| Compound | Space group | Functional | Cell volume per atom [Å^3/atom] |
|---|---|---|---|
| Mg5 O1 Se4 | I$\bar{4}$m2 | r2SCAN+D3(BJ) | 21.7 |